Computed values

| Compound | Space group | Case | Functional | Result |
|---|---|---|---|---|
| BaSrAg$_{2}$S$_{2}$F$_{2}$ | P4mm, no. 99 | - | DFT-r2SCAN | highest phonon frequency 366 cm-1; highest longitudinal phonon frequency at gamma 366 cm-1; mean phonon frequency 155 cm-1; Debye temperature of the mean phonon frequency 298 K; widest phonon gap 0 cm-1; zero point energy 28.8 meV/atom |
| RbSrPO$_{4}$ | Pnma, no. 62 | hole carriers | HSE06 with spin–orbit coupling | Seebeck coefficient at 900 K (doping 1e+18 per cm³) 836 μV/K; Seebeck coefficient at 900 K (doping 1e+19 per cm³) 637 μV/K; Seebeck coefficient at 900 K (doping 1e+20 per cm³) 439 μV/K; Seebeck coefficient at 900 K (doping 1e+21 per cm³) 246 μV/K |
| MgCrB$_{4}$ | I$\bar{4}$m2, no. 119 | - | DFT-r2SCAN | plasma frequency 3.54 eV; rms Fermi velocity 4.34 ×10⁵ m/s; resistivity times mean free path 18.0 ×10⁻¹⁶ Ω m²; lowest plasma frequency 1.45 eV; highest plasma frequency 4.21 eV; resistivity times mean free path along best axis 12.9 ×10⁻¹⁶ Ω m² |
| tetragonal Ni$_{3}$P(100)/tetragonal SrTiN$_{2}$(001) | - | - | r2SCAN+rVV10 | shortest distance across 1.81 Å; interface dipole 2.79 eV |